Simulation summary

perturbation theory (r2SCAN) predicts that Zr2N2S (#194) has an AMSET input high-frequency relative permittivity of 8.6.